At the HSE06 level, monoclinic Sr₅N₂S₂ (C2/m) shows a conventional cell volume (Z = 2) of 451.2 Å³ and a volume per atom of 25.07 Å³.

At the r2SCAN level, α-SrCN₂ (Pnma) shows a conventional cell volume (16 atoms) of 266.7 Å³ and a volume per atom of 16.67 Å³.